Computed values

Rb3NaSc2Cl9 (P-3m1, No. 164) by hybrid DFT (HSE06) => computed single-spin-channel band gap 5.82 eV
ZrO2 (P42/nmc), Rh on Zr's site by hybrid DFT (HSE06) (remark: further charges may be stable) => ε(3-/-) − Ev 3.63 eV, Ec − ε(3-/-) 2.08 eV
LiAg2PSe4 (I-4, No. 82) by DFT (r2SCAN) => main component Vzz of the EFG tensor at Se 46.1 ×10²¹ V/m², Se quadrupolar asymmetry parameter ηQ 0.19
FePdNi (P-6m2, No. 187) by HISS => computed electronic band gap 0.0 eV
LiTl2AsBr6 (R-3, No. 148) by r2SCAN+rVV10 => energy above hull (E_hull) 31 meV atom⁻¹, cohesive energy Ec 2.72 eV atom⁻¹, calculated density 5.58 g/cm3, formation energy with SOC -0.856 eV atom⁻¹
MgV2Rh3 (P4/mmm, No. 123) by DFT (r2SCAN) => optical dielectric constant (real part, 633 nm) -3.3, imaginary permittivity ε″ at 633 nm 29
Ca2Ru2GeSi (P4mm, No. 99) by DFT (r2SCAN) => electron occupation of the 3p subshell per silicon atom 3.1, centroid of the occupied Si 3p PDOS (EF = 0) -3.09 eV
Sr2RhZn2 (C2/m, No. 12) by DFT (r2SCAN) => mean Bader basin volume V_Bader of Sr 22.0 Å^3, mean Bader basin volume V_Bader of Rh 29.1 Å^3, mean Bader basin volume V_Bader of Zn 27.4 Å^3
YTiSi2O7 (C2, No. 5) by r2SCAN+U => average phonon frequency of the Y atoms 186 1/cm, average phonon frequency of the Ti atoms 283 1/cm, average phonon frequency of the Si atoms 587 1/cm, average phonon frequency of the O atoms 498 1/cm
3R-CuGaO2 by DFT (r2SCAN) => electron Fröhlich parameter αe 0.790, electron-polaron binding energy Eb 56 meV, e⁻ polaron eff. mass 0.57 m_0, effective longitudinal optical phonon frequency 71 meV
V5Zn (Cmmm) by DFT (r2SCAN) => color coordinate L* 78, a* value 0.00, CIELAB b* 2, CIE 1976 a,b chroma 2
BaSrCeBiO6 (P-1, No. 2) by DFT (r2SCAN) => calculated density 6.78 g/cm3, energy relative to competing phases 35 meV atom⁻¹, cohesive energy Ec 5.40 eV atom⁻¹